Simulation summary

Compound & Symmetry & Functional & Remark & Result \\
\hline
monoclinic LiBO$_{2}$ & - & DFT (r2SCAN) & - & volume of the conventional unit cell (16 atoms) 146.1 Å³ \\
LuSn2 & Cmcm & PET-MAD-S 1.6 (machine-learned potential) & - & cell volume 297.1 Å³; number of atoms in the cell 12 \\
2H-YCuO2 & P63/mmc & MACE-MPA-0 (machine-learned potential) & - & conventional cell volume 127.0 Å³; number of formula units Z 2 \\
MoNi$_{3}$ intermetallic & #194 & DFT (PBEsol) & - & volume of the conventional unit cell (Z = 2) 91.77 Å³ \\
nickel aluminum silicide (Ni$_{2}$Al$_{2}$Si) & #164 & DFT (r2SCAN) & - & cell volume V (Z = 2) 129.7 Å³; volume per atom 12.97 Å³ \\
rubidium barium bromide (RbBaBr$_{3}$) & #62 & r2SCAN+rVV10 & - & unit cell volume (20 atoms) 744.6 Å³ \\
cesium platinum chromium sulfide (Cs$_{2}$PtCr$_{2}$S$_{4}$) & #67 & DFT (PBE) & - & unit cell volume (36 atoms) 1003 Å³; volume per atom 27.86 Å³ \\
InGa2Al3P6 & P3m1 & DFT (r2SCAN) & - & cell volume V 254.8 Å³; number of formula units Z 1; volume per atom 21.23 Å³ \\
calcium indium germanide (Ca$_{2}$InGe$_{2}$) & #127 & DFT (r2SCAN) & - & unit cell volume 240.1 Å³; number of atoms in the cell 10 \\
palladium copper oxide (PdCuO$_{2}$) & #166 & DFT (PBEsol) & - & unit cell volume (hexagonal axes, 12 atoms) 131.3 Å³ \\
TaW$_{4}$ intermetallic & #166 & MACE-MPA-0 (machine-learned potential) & - & unit-cell volume (hexagonal axes, Z = 3) 246.3 Å³; volume per atom 16.42 Å³ \\
chromium aluminum scandium nitride (CrAl$_{2}$ScN) & #123 & hybrid DFT (HSE06) & doubtful: it relaxed to a cell whose proportions differ from the given one's by over 8% & unit cell volume 72.93 Å³; number of formula units Z 1 \\
potassium tantalum oxide (KTaO$_{3}$) & #148 & hybrid DFT (HSE06) & - & cell volume (hexagonal axes) 460.2 Å³; number of formula units Z 6 \\
scandium aluminum arsenide (Sc$_{2}$AlAs$_{3}$) & #187 & DFT (PBEsol) & - & cell volume (Z = 1) 118.3 Å³ \\
Mg4VSbAs6 & Cm & PET-OMAD-S (machine-learned potential) & - & unit cell volume 624.7 Å³; number of formula units Z 2 \\
spinel ZnGa$_{2}$O$_{4}$ & #227 & hybrid DFT (HSE06) & - & cell volume V (56 atoms) 579.0 Å³; volume per atom 10.34 Å³ \\
luzonite-type AlGa$_{3}$As$_{4}$ & - & DFT (r2SCAN) & - & unit-cell volume 182.3 Å³; number of formula units Z 1 \\
AlMo & P2/m & EAM (force field) & - & unit cell volume (6 atoms) 100.8 Å³; volume per atom 16.80 Å³ \\
Pb$_{4}$SnS$_{4}$Te & #107 & DFT (PBEsol) & - & unit cell volume 551.1 Å³; number of formula units Z 2 \\
SrGePN$_{3}$ & #62 & DFT (r2SCAN) & - & unit cell volume 362.6 Å³; number of formula units Z 4 \\
CaTiNP & #160 & PET-OMAD-S (machine-learned potential) & - & conventional cell volume (hexagonal axes, Z = 3) 173.3 Å³ \\
V2TaNbO8 & Immm & SevenNet-0 (machine-learned potential) & - & unit cell volume 279.7 Å³; number of atoms in the cell 24 \\
MgAgSn intermetallic & #216 & DFT (r2SCAN) & - & cell volume V (Z = 4) 271.8 Å³ \\
aluminum tin oxide (AlSnO$_{2}$) & #14 & r2SCAN+rVV10 & - & unit cell volume (Z = 16) 839.0 Å³ \\